Simulation summary

Calculations on monoclinic HfVS2Se2 [C2/m, monoclinic] with rev-vdW-DF2 yield a volume of the conventional unit cell (Z = 2) of 250.2 Å³.

Calculations on CoAl4 [I4/m] with MACE-MPA-0 (machine-learned potential) yield a unit cell volume (Z = 2) of 140.2 Å³.